DFT results

PBEsol predicts that Pt5InAl4 [P4/mmm] has a unit-cell volume (10 atoms) of 150.1 Å³.

PBEsol predicts that Pb4Sn2Sb2O13 [Imm2] has a unit-cell volume of 597.3 Å³ and a number of atoms in the cell of 42.

r2SCAN+D3(BJ) gives LaCl2Br [R-3m] a unit-cell volume (hexagonal axes) of 666.4 Å³, a number of atoms in the cell of 24 and a volume per atom of 27.77 Å³.

r2SCAN predicts that Be2NbN3 [Cc] has a unit-cell volume (24 atoms) of 231.6 Å³.